Calculated properties

Formula & Space group & Case & Functional & Remark & Result \\
\hline
beta-Ga2O3 & C2/m & C on O's site next to Hf on Ga's site & r2SCAN & - & metastable ε(1+/0) − E$_v$ 2.39 eV; metastable ε(0/1−) − E$_v$ 2.27 eV \\
quartz (silica) & #154 & carbon–oxygen complex (C$_\text{Si}$–O$_\text{i}$) & HSE06 & C_Si–O_i(-2) is lower with its parts further apart & metastable ε(1−/2−) − E$_v$ 4.67 eV; metastable E$_c$ − ε(1−/2−) 3.12 eV \\
A-type lanthana & - & aluminum–zirconium complex (Al$_\text{La}$–Zr$_\text{La}$) & r2SCAN & - & metastable ε(1+/0) − E$_v$ 4.04 eV; metastable ε(0/1−) − E$_v$ 3.81 eV \\
bixbyite indium(III) oxide & - & magnesium–vacancy complex (Mg$_\text{In}$–V$_\text{In}$) & HSE06 & - & metastable ε(2−/3−) − E$_v$ 2.40 eV; metastable E$_c$ − ε(2−/3−) 0.20 eV \\